DFT results

* ordered Hf₀.₅Zr₂.₅Si₂ (P4/m, no. 83): DFT (r2SCAN) unscreened Drude plasma frequency ħω_p 3.43 eV, minimum principal-axis bare plasma energy ħω_p,min 3.21 eV, energy of the lowest plasmon mode 17.96 eV, solar absorptance at zero transmittance 48 %, visible light transmission (VLT) through a 10 nm film 26 %, energy width ΔE of the hyperbolic window 0.00 eV